First-principles data

crystal  symmetry  system  theory  result
SrAu2SiSe4  C2221  -  r2SCAN+rVV10  mean atomic volume 25.2 A^3/atom
Sc4Ir3Ga  P4/mmm  -  DFT-r2SCAN  spectral position of the reflectivity minimum 470 nm; R at the reflectance dip 31 %
Fr3La(AsO4)2  P-3m1  -  DFT-r2SCAN  occupation n_4p per As atom 1.2; centre of gravity of the occupied As 4p states with respect to the top of the valence band -3.95 eV; occupation n_2p per O atom 5.0; centre of gravity of the occupied O 2p states with respect to the top of the valence band -1.60 eV
Fe3O2(PO4)2  P2_1/c, monoclinic  -  r2SCAN+U and HSE06  ε_inf 4.66; vibrational part of the static dielectric constant 8.12; index of refraction 2.16; optical anisotropy Δn 0.206; normal-incidence reflectivity from ε∞ 0.135; αe 22.6 Å³ per formula unit
Y8PTe4Se3  R-3m, rhombohedral  -  r2SCAN+rVV10  interband ε2 at 3 eV 3.6; interband ε2 at 5 eV 8.9
Ca2RuF8  C2/m, monoclinic  -  DFT-r2SCAN  electron effective mass for density of states calculations 28 m_0; effective density of states in the conduction band at 300 K 3.6e+21 cm^-3; energy of the next same-spin conduction band above the lowest conduction band 0.02 eV; mh* (DOS) 28 m_0; effective valence band density of states (300 K) 3.6e+21 cm^-3; energy offset ΔE to the next same-spin valence band 0.72 eV
Al3N2P  I-4m2, tetragonal  with the lattice vectors of Ga3N2P  DFT-HSE06  lowest zone-centre optic mode frequency (negative when imaginary) 189.0 cm^-1
TiNi9Sn2  P4/mmm  -  DFT-r2SCAN  calculated bandgap energy 0.00 eV